Calculated properties

According to r2SCAN+rVV10, for the best-conducting or the mean polarisation, the Hf-Re-Pb compound Hf6RePb2 (P-62m, no. 189) (remark: above a zero of ε1 at 1.44 eV that is too damped to count) has a lowest plasmon energy ħω_p (highest-conductivity or averaged polarization) of 17.21 eV.

According to r²SCAN, the Ni-Rh-Cu compound Ni3Rh3Cu (P6_3/m, no. 176) has a Cu-site V_zz of -0.14 ×10²¹ V/m², a quadrupole asymmetry parameter for copper of 0.00, a Cu quadrupolar coupling constant C_Q (absolute value) of 0.732 MHz and a max. NQR freq. (Cu) of 0.366 MHz.

At the r²SCAN level, the Ba-Mg-Ag-Al compound BaMg2Ag4Al (R-3m, no. 166) shows a Ba-site V_zz of -5.38 ×10²¹ V/m², a quadrupole asymmetry parameter for barium of 0.00, a Ba quadrupolar coupling constant C_Q (absolute value) of 30.7 MHz, a max. NQR freq. (Ba) of 15.4 MHz, a Mg-site V_zz of 0.71 ×10²¹ V/m² and a quadrupole asymmetry parameter for magnesium of 0.00.

At the GGA-PBEsol level, Pr2Co2Al (Immm) shows a formation energy of -0.20 eV/atom.

At the r2SCAN+rVV10 level, C11H16N2O5S (P-1, no. 2) shows an E above hull of 276 meV atom⁻¹, a cohesive energy E_c of 4.54 eV/atom and a density of 1.52 g/cm^3.

According to HSE, ilmenite-type LN has a calculated E_g of 5.50 eV. In experiments on LiNbO3 (R3c), the optical gap is 3.8 eV (single crystal, approximate, absorption edge at 330 nm).

According to r2SCAN+rVV10 shifted to the HSE06 gap, gold(II) fluoride (Cmce, no. 64) has a zero-frequency electronic refractive index of 2.32, an optical permittivity ε_opt of 5.37, an index of refraction n for 589 nm light of 2.90, a birefringence Δn at long wavelengths of 0.918, a birefringence at a wavelength of 589 nm of 1.697 and a photon energy hν at the 1 per micron onset of direct absorption of 2.50 eV.

At the r2SCAN+rVV10 level, the Au(001)/TiC(001) interface shows a reversible work per unit area to separate the interface into two free surfaces of 2.15 J/m², a work of adhesion W_ad (at most 2γ_metal) of 2.15 J/m², a wetting angle of 57 degrees and an interfacial separation of 2.20 Å.

According to r2SCAN+rVV10, Sr5InSe6 (strontium indium selenide) (C2/m, no. 12) has a 5s-projected electron count per In site in the occupied bands of 1.4, a centre of gravity of the occupied In 5s states with respect to the top of the valence band of -4.16 eV, a 5p-projected electron count per In site in the occupied bands of 1.4, a 4p-projected electron count per Se site in the occupied bands of 5.3 and a centre of gravity of the occupied Se 4p states with respect to the top of the valence band of -2.50 eV.

At the r²SCAN level, Pd2RhS4 (palladium rhodium sulfide) (Imma, no. 74) shows an electronic density of states at the Fermi level N(E_F) of 0.57 per eV per atom.

At the r2SCAN+U shifted to the HSE06 gap level, Ni2Mn3TiP6O24 (P1, no. 1) shows a calculated onset–gap separation (E_onset − E_gap) of 0.22 eV, a photon energy hν at the 10 per micron onset of direct absorption of 2.44 eV, a linear absorption coefficient (direct transitions, 589 nm) of 0.00 per μm and a theoretical maximum power conversion efficiency of a 0.5 μm thick solar cell from direct absorption of 13.5 %.

According to r²SCAN, La2Ti3O9 (lanthanum titanium oxide) (P6_3/m, no. 176) (remark: elastically unstable) has a density of 4.25 g/cm^3.

At the r²SCAN level, β-Cu2P2O7 (C2/m) shows an E above hull of 0.0 meV atom⁻¹, a cohesive energy E_c of 4.94 eV/atom and a density of 4.12 g/cm^3. Measurements on Cu2P2O7 (C2/c) find a density of 4.15 g/cm³.

At the r²SCAN level, MgZn2O3 (Imm2) shows a highest thickness-shear piezoelectric coupling K² of 11.9 %, a maximum e_31,f of a clamped film of 0.83 C/m² and a highest figure of merit for piezoelectric energy harvesting of 9.8 GPa.

At the GGA-PBEsol level, ordered Sr0.5Ca0.5AuP (P-3m1, no. 164) (remark: without LO-TO splitting) shows a highest phonon wavenumber at q = 0 (without LO–TO splitting) of 243 1/cm.

According to first-order quasi-harmonic phonons in HSE06 (with r2SCAN's k-mesh correction), Ag2MgSnTe4 (silver magnesium tin telluride) (I-42m, no. 121) has a mean atomic volume at 300 K from the HSE06 hybrid functional with lattice vibrations included of 34.04 A^3/atom and a HSE06 share of the thermal expansion from γ > 0 modes offset by γ < 0 modes at 300 K of 33 %.

According to r²SCAN, CaGeP2 (I-42d, no. 122) has an E above hull of 88 meV atom⁻¹, a cohesive energy E_c of 3.82 eV/atom and a density of 3.14 g/cm^3.

At the HSE level, W2TaMo3 (Cmm2) (on the lattice of Ti2TaMo3) shows a calculated E_g of 0.00 eV.

According to r2SCAN+rVV10, C19H14O2S3 (P-1, no. 2) has a 3p-projected electron count per S site in the occupied bands of 3.8 and a centre of gravity of the occupied S 3p states with respect to the top of the valence band of -3.50 eV.

According to r²SCAN, La5GdN6 (lanthanum gadolinium nitride) (P1, no. 1) has a 5d-projected electron count per La site in the occupied bands of 1.5, a centre of gravity of the occupied La 5d states with respect to the top of the valence band of -1.77 eV, a 4f-projected electron count per La site in the occupied bands of 0.2, a centre of gravity of the occupied La 4f states with respect to the top of the valence band of -1.29 eV, a 5d-projected electron count per Gd site in the occupied bands of 1.5 and a centre of gravity of the occupied Gd 5d states with respect to the top of the valence band of -1.70 eV.

According to r²SCAN, ZrCrSi (zirconium chromium silicide) (I4/mmm, no. 139) has a product of resistivity and electron mean free path along the least favourable axis of 35.9 ×10⁻¹⁶ Ω m².

At the r2SCAN with HSE06 band edges level, a Ba vacancy defect in copper barium tin sulfide (P3_121, no. 152) (remark: further charges may be stable) shows a number of unpaired spins in charge state -1 of 1 and a number of unpaired spins in charge state -2 of 0.00.

At the r²SCAN level, a (10-17) slab of Hf2Ta2C3 (hafnium tantalum carbide) (R-3m, no. 166) shows an E_vac − E_F of 4.04 eV.

At the r2SCAN-L level, ZrTiFe2 (P4/mmm) shows a calculated E_g of 0.00 eV.